First-principles data

rhombohedral Ca4 Ga2 Mg1 [R-3m] by DFT-r2SCAN -> wavelength (dip in reflectance) 580 nm, reflectance (dip in reflectance) 43 %
CaNiCuGe2 [I-4m2] by DFT-r2SCAN -> wavelength (dip in reflectance) 580 nm, reflectance (dip in reflectance) 27 %
tetragonal Mg1 N1 Y2 Zr1 [P4/mmm] by DFT-r2SCAN -> wavelength (dip in reflectance) 620 nm, reflectance (dip in reflectance) 43 %
tetragonal Ge1 La2 Rh4 Si3 [P-4m2] by DFT-r2SCAN -> wavelength (dip in reflectance) 420 nm, reflectance (dip in reflectance) 40 %
cubic PbVO3 by r2SCAN+U -> wavelength (dip in reflectance) 400 nm, reflectance (dip in reflectance) 18 %
trigonal Ba3 Cd1 O9 Te2 [P-3m1] by DFT-r2SCAN -> wavelength (dip in reflectance) 580 nm, reflectance (dip in reflectance) 8 %
tetragonal Ag2 O1 Sr4 [I4/mmm] by DFT-r2SCAN -> wavelength (dip in reflectance) 450 nm, reflectance (dip in reflectance) 10 %
orthorhombic Al4 Co1 Pr1 [Pmma] by DFT-r2SCAN -> wavelength (dip in reflectance) 400 nm, reflectance (dip in reflectance) 51 %